Crystal	Space group	Theory	Result
CsGeB3O7	Pna21, #33	DFT-r2SCAN	B 2p orbital occupancy per atom 1.1; B 2p-band center vs. VBM (occupied states) -4.84 eV; O 2p orbital occupancy per atom 5.0; O 2p-band center vs. VBM (occupied states) -2.75 eV
SnHfO4	I41md, #109	DFT-r2SCAN	O 2p orbital occupancy per atom 5.0; O 2p-band center vs. VBM (occupied states) -2.35 eV
PdZrMg	P-62m, #189	DFT-r2SCAN	Zr 4d orbital occupancy per atom 3.2; occupied Zr 4d band center relative to the Fermi level -1.91 eV; Pd 4d orbital occupancy per atom 9.3; occupied Pd 4d band center relative to the Fermi level -3.83 eV
ZnRuNiTi	Pmmm, #47	DFT-r2SCAN	Ti 3d orbital occupancy per atom 2.9; occupied Ti 3d band center relative to the Fermi level -2.75 eV; Ni 3d orbital occupancy per atom 8.9; occupied Ni 3d band center relative to the Fermi level -2.16 eV; Ru 4d orbital occupancy per atom 7.6; occupied Ru 4d band center relative to the Fermi level -2.75 eV
ScY3Ca4Te8	R-3m, #166	r2SCAN+rVV10	Y 4d orbital occupancy per atom 2.2; Sc 3d orbital occupancy per atom 1.9; occupied Sc 3d band center relative to the Fermi level -2.49 eV; Te 5s orbital occupancy per atom 1.7; occupied Te 5s band center relative to the Fermi level -12.64 eV; Te 5p orbital occupancy per atom 4.9
PrBO3	Pnma, #62	DFT-r2SCAN	Pr 5d orbital occupancy per atom 1.1; Pr 5d-band center vs. VBM (occupied states) -2.84 eV; B 2p orbital occupancy per atom 1.0; B 2p-band center vs. VBM (occupied states) -4.22 eV; O 2p orbital occupancy per atom 4.9; O 2p-band center vs. VBM (occupied states) -2.46 eV
Al2CuPt4Y	R-3m, #166	DFT-r2SCAN	Y 4d orbital occupancy per atom 1.9; occupied Y 4d band center relative to the Fermi level -2.33 eV; Pt 5d orbital occupancy per atom 9.1; occupied Pt 5d band center relative to the Fermi level -3.53 eV; Cu 3d orbital occupancy per atom 9.7; occupied Cu 3d band center relative to the Fermi level -2.69 eV
Na4Al3Si9O24Cl	P1	DFT-r2SCAN	Al 3p orbital occupancy per atom 0.7; Al 3p-band center vs. VBM (occupied states) -3.73 eV; Si 3p orbital occupancy per atom 0.9; Si 3p-band center vs. VBM (occupied states) -4.88 eV; O 2p orbital occupancy per atom 5.2; O 2p-band center vs. VBM (occupied states) -3.00 eV